Calculated properties

r2SCAN gives Pb3S2BrCl (space group Cm, monoclinic) a cell volume per atom of 32.8 A^3/atom. r2SCAN+rVV10 with HSE06 band edges gives F on O's site in C6H5K2NaO7 (space group P-1) (site 2i at 0.41 0.09 0.2, in equilibrium with the phases into which the crystal would decompose) (remark: further charges may be stable) a midgap formation energy of 1.45 eV. r2SCAN+rVV10 with HSE06 band edges gives I vacancy in NbI4 (space group Cmc21) (site 8b at 0.24 0.24 0.84) a number of singly occupied orbitals in the +1 charge state of 0.00 and a number of singly occupied orbitals in the 0 charge state of 1. r2SCAN gives ordered CaGa0.5Al3.5 (space group P4mm, tetragonal) (remark: metallic, and in good metals electrons carry most of the heat) a ratio of bulk to shear moduli (K/G) of 2.08, a longitudinal sound velocity vL of 6.10 km/s, a transverse speed of sound of 3.30 km/s, a mean sound velocity vm of 3.69 km/s, a characteristic Debye temperature Θ of 400 K and a minimum lattice thermal conductivity of 0.94 W/m-K.